First-principles data

[G0W0 from r2SCAN] CaMg2N2 (calcium magnesium nitride) (space group P-3m1), gap: G0W0: calculated Eg^dir (G0W0, no excitonic effects) = 3.77 eV